DFT results

| formula | symmetry | theory | average plasma frequency ωp [eV] |
|---|---|---|---|
| Y2RuRhB4 | P21/m | PBE, from the Fermi surface | 2.24 |